{"compound": "YFe6Ga6", "space_group": "Immm", "system": "(011) surface", "method": "r2SCAN", "work function [eV]": 4.23}